DFT results

HSE06 + SOC predicts that TaCoSi [#62] has a thermoelectric power of the undoped crystal at 300 K of 10 uV/K, a thermoelectric power of the undoped crystal at 600 K of 5 uV/K and a thermoelectric power of the undoped crystal at 900 K of -1 uV/K.
DFT (r2SCAN) predicts that Cs2AgZn(SCN)5 [#31] has a Vzz(Cs) of -6.82 ×10²¹ V/m², an asymmetry parameter of the electric field gradient at Cs of 0.71, a magnitude of the Cs quadrupole coupling constant of 0.566 MHz, a highest Cs NQR frequency of 0.115 MHz, a Vzz(Ag) of -3.77 ×10²¹ V/m² and an asymmetry parameter of the electric field gradient at Ag of 0.70.
r²SCAN+U predicts that Fe3B7O14 [Cc] (at 600 K) has a frequency at which the normalised accumulated lattice thermal conductivity reaches 50% of 79 cm⁻¹ and a frequency at which the normalised accumulated lattice thermal conductivity reaches 90% of 236 cm⁻¹.
DFT (r2SCAN) predicts that scheelite-type AgTcO4 has a mean Bader effective charge QB of Ag of 0.87 e, a mean Bader effective charge QB of Tc of 2.59 e and a mean Bader effective charge QB of O of -0.87 e.